## Cl3 F1 Li4 [Pm-3m, no. 221]
DFT (LDA) results
cell volume: 111.0 Å³
number of formula units Z: 1
volume per atom: 13.88 Å³

## As3 Co4 S5 [R3, no. 146]
DFT-r2SCAN results
cell volume (hexagonal axes): 513.0 Å³
number of formula units Z: 3